Simulation summary

r2SCAN predicts that an interstitial Mg atom (Mg_i) in TiV2C2 (Immm) has a binding energy of a single interstitial Mg atom of -3.67 eV, a voltage on addition of one Mg atom of -1.83 V, an effective volume of one added magnesium atom of 12.8 Å^3 and a difference in total cell magnetic moment (with minus without one interstitial Mg atom) of 0.00 Bohr magnetons.